Calculated properties

[r²SCAN shifted to the HSE06 gap] Ba₂F₆Zn [Cmce]: refractive index at 589 nm (along a) = 1.57, refractive index at 589 nm (along b) = 1.56, refractive index at 589 nm (along c) = 1.56
[r²SCAN shifted to the HSE06 gap] As₄Bi₆CaO₂₀ [P1̄]: refractive index at 589 nm (at 25° from b) = 2.09, refractive index at 589 nm (at 57° from a) = 2.13, refractive index at 589 nm (at 28° from c) = 2.14
[r²SCAN shifted to the HSE06 gap] Na2YPuO4 [P2/m]: refractive index at 589 nm (nearly perpendicular to the bc plane) = 1.83, refractive index at 589 nm (at 3° from c) = 2.04, refractive index at 589 nm (along b) = 2.11
[r²SCAN+rVV10 shifted to the HSE06 gap] As₂Ba₅O₂ [Fmmm]: refractive index at 589 nm (along a) = 3.01, refractive index at 589 nm (along b) = 2.98, refractive index at 589 nm (along c) = 2.66
[r²SCAN+rVV10 shifted to the HSE06 gap] Br₆In₂MgPb [R3]: refractive index at 589 nm (across c) = 2.27, refractive index at 589 nm (along c) = 2.20
[r²SCAN+U shifted to the HSE06 gap] Bi₂Cr₂Ga₂O₉ [Pbam]: refractive index at 589 nm (along a) = 2.15, refractive index at 589 nm (along b) = 2.15, refractive index at 589 nm (along c) = 2.14
[r²SCAN+rVV10 shifted to the HSE06 gap] C₁₆H₁₆N₂ [Cc]: refractive index at 589 nm (along b) = 1.75, refractive index at 589 nm (at 14° from c) = 1.85, refractive index at 589 nm (at 55° from a) = 2.00
[r²SCAN shifted to the HSE06 gap] Ca₃O₆W [R3̄]: refractive index at 589 nm (across c) = 2.00, refractive index at 589 nm (along c) = 1.98
[r²SCAN shifted to the HSE06 gap] LaO₃Pt [C2/m]: refractive index at 589 nm (nearly perpendicular to the bc plane) = 2.51, refractive index at 589 nm (along b) = 2.58, refractive index at 589 nm (at 3° from c) = 2.62
[r²SCAN shifted to the HSE06 gap] F₉Na₂PuRb₃ [P3̄m1]: refractive index at 589 nm (across c) = 1.44, refractive index at 589 nm (along c) = 1.46
[r²SCAN+rVV10 shifted to the HSE06 gap] C₁₄H₁₈Br₂N₂O₂ [P2₁/c]: refractive index at 589 nm (nearly perpendicular to the ab plane) = 1.68, refractive index at 589 nm (along b) = 1.84, refractive index at 589 nm (at 7° from a) = 1.87
[r²SCAN+U shifted to the HSE06 gap] Ba₃O₉U₂Zn [P3̄m1]: refractive index at 589 nm (across c) = 2.08, refractive index at 589 nm (along c) = 2.10